We ran HSE06 on SrAgO₂ (strontium silver oxide) [#123] and found that its volume is 14.9 Å³ per atom.